Calculated properties

Ag5Al6 (Immm)
functional: DFT-r2SCAN
cell volume V: 373.3 Å³
number of formula units Z: 2
volume per atom: 16.97 Å³

tetragonal Pt₄SeS₃ (#121)
functional: HISS
unit-cell volume: 307.3 Å³
number of atoms in the cell: 16

trigonal BaCa₂SrTaNbO₉ (#156)
functional: DFT-r2SCAN
cell volume: 234.9 Å³
number of formula units Z: 1

HgMn6Te7 (I-4m2)
functional: DFT-PBEsol
cell volume: 863.4 Å³
number of formula units Z: 2